Computed values

With DFT-r2SCAN, we obtain for stannite-type Cu2SiTe4Zn a cell volume of 425.3 Å³ and a number of formula units Z of 2. With DFT-PBE, we obtain for orthorhombic Al2CoLu2 (space group Immm) a unit cell volume of 196.3 Å³ and a number of atoms in the cell of 10. Calculations on monoclinic AlAs5In4PSb (space group Cm) with DFT-PBE yield a cell volume (24 atoms) of 687.5 Å³. Calculations on monoclinic NPU2 (space group C2/m) with r2SCAN+rVV10 yield a cell volume V of 144.3 Å³ and a number of formula units Z of 2. With r2SCAN+rVV10, we obtain for tetragonal SbSe2Tl (space group P4/mmm) a cell volume (Z = 1) of 101.8 Å³. Calculations on tetragonal H6TiV2 (space group I4/mmm) with DFT-r2SCAN yield a unit cell volume of 115.7 Å³ and a number of formula units Z of 2. Calculations on orthorhombic Cr2CuN5P2 (space group Cmc2_1) with r2SCAN+rVV10 yield a volume of the unit cell of 404.4 Å³ and a number of atoms in the cell of 40. With r2SCAN+rVV10, we obtain for monoclinic MoSe2Te2Zr (space group Pm) a volume of the conventional unit cell (6 atoms) of 150.2 Å³ and a volume per atom of 25.04 Å³. Calculations on rhombohedral Al2Cd3Te6 (space group R3) with DFT (LDA) yield a volume of the conventional unit cell (hexagonal axes, Z = 3) of 1048 Å³. Calculations on orthorhombic Fe5Ge (space group Cmmm) with DFT-PBEsol (remark: doubtful: it relaxed to a cell whose proportions differ from the given one's by over 8%) yield a cell volume (12 atoms) of 132.8 Å³. With DFT-r2SCAN, we obtain for monoclinic AlO4Ta (space group P2/c) a unit cell volume of 120.4 Å³ and a number of atoms in the cell of 12. With MACE-MPA-0 (machine-learned potential), we obtain for hexagonal AlMg (space group P-6m2) a cell volume of 39.43 Å³, a number of atoms in the cell of 2 and a volume per atom of 19.71 Å³. Calculations on hexagonal Pb3Zr5 (space group P6_3/mcm) with DFT-r2SCAN yield a conventional cell volume of 378.1 Å³ and a number of atoms in the cell of 16. Calculations on rhombohedral Ru4SiTi3 (space group R-3m) with DFT-r2SCAN yield a cell volume (hexagonal axes) of 332.6 Å³ and a number of atoms in the cell of 24. Calculations on RbAg2As3Se6 (space group P21/c) with r2SCAN+rVV10 yield a unit cell volume of 1294 Å³, a number of formula units Z of 4 and a volume per atom of 26.96 Å³. Calculations on rhombohedral CoFe4LiO8 (space group R3m) with r2SCAN+U yield a unit-cell volume (hexagonal axes) of 440.6 Å³, a number of atoms in the cell of 42 and a volume per atom of 10.49 Å³.